BaCaAsBr (R-3m) by r²SCAN -> unit cell volume (hexagonal axes) 841.1 Å³, number of formula units Z 6, volume per atom 35.05 Å³
Zr2Ru3Sb2 (R3m) by r²SCAN -> unit-cell volume (hexagonal axes, Z = 3) 385.8 Å³
NbRhGe (F-43m) by PET-OMAD-S (machine-learned potential) -> unit cell volume 205.9 Å³, number of atoms in the cell 12
Ca2MgTl3 (P4/mmm) by PBE -> unit cell volume (Z = 1) 168.0 Å³, volume per atom 28.00 Å³
moschelite (HgI) (I4/mmm) by r²SCAN+D3(BJ) -> unit cell volume (8 atoms) 287.1 Å³
KNbSe3 (Pm-3m) by PET-OMat-S (machine-learned potential) -> cell volume 135.7 Å³, number of atoms in the cell 5, volume per atom 27.13 Å³
Ni3Si4 (C2/m) by PBEsol -> volume of the unit cell 173.8 Å³, number of formula units Z 2
Mg2Cd4S3Se3 (Cm) by PBEsol -> unit cell volume 487.8 Å³, number of atoms in the cell 24
MgYPd4Sn2 (C2/m) by r²SCAN -> volume of the unit cell 290.4 Å³, number of formula units Z 2
Ag2O (P42/mnm) by r²SCAN -> unit cell volume 94.68 Å³, number of formula units Z 2
MgZnSn2O6 (Imm2) by r²SCAN -> volume of the conventional unit cell 332.7 Å³, number of formula units Z 2, volume per atom 16.63 Å³
rutile TiO2 (P42/mnm) by PBE -> conventional cell volume (6 atoms) 64.03 Å³